{"compound": "LaRh2Si2 (lanthanum rhodium silicide)", "space_group": "No. 139", "method": "r2SCAN+rVV10", "unit-cell volume [Å³]": 174.4, "number of formula units Z": 2}
{"compound": "AuAlS2 (gold aluminum sulfide)", "space_group": "No. 166", "method": "r2SCAN+rVV10", "volume of the unit cell (hexagonal axes, 12 atoms) [Å³]": 229.4}
{"compound": "ScMgInAl intermetallic", "space_group": "No. 47", "method": "r2SCAN", "volume of the conventional unit cell (Z = 1) [Å³]": 80.68}
{"compound": "MgAg2TiS4", "space_group": "I-42m", "method": "vdW-DF2", "conventional cell volume [Å³]": 402.6, "number of atoms in the cell": 16}
{"compound": "Al3Ga2P2As3", "space_group": "No. 44", "method": "GFN1-xTB (tight binding)", "unit cell volume [Å³]": 443.5, "number of atoms in the cell": 20}
{"compound": "KCrSn2O6 (potassium chromium tin oxide)", "space_group": "No. 10", "method": "r2SCAN+U", "conventional cell volume [Å³]": 312.6, "number of formula units Z": 2, "volume per atom [Å³]": 15.63}
{"compound": "In4SeS3", "space_group": "Pm", "method": "PBE", "unit cell volume [Å³]": 214.6, "number of atoms in the cell": 8}
{"compound": "β-GaS", "space_group": "No. 194", "method": "BLYP", "remark": "it relaxed far from the starting structure", "unit cell volume [Å³]": 303.1, "number of atoms in the cell": 8}
{"compound": "CuNiSn intermetallic", "space_group": "No. 129", "method": "r2SCAN", "cell volume (6 atoms) [Å³]": 89.97}
{"compound": "Mg2SbN", "space_group": "No. 166", "method": "r2SCAN", "conventional cell volume (hexagonal axes) [Å³]": 200.2, "number of atoms in the cell": 12}
{"compound": "ZnSr2SbP", "space_group": "No. 46", "method": "HSE06", "unit cell volume (Z = 4) [Å³]": 573.6}
{"compound": "V3MnO6F2", "space_group": "No. 38", "method": "PBE+U", "volume of the conventional unit cell (48 atoms) [Å³]": 522.7}